Compound; Space group; Functional; Unit cell volume (Z = 8) [Å³]; Volume per atom [Å³]
magnesium monoxide; Cm; PBEsol; 190.7; 11.92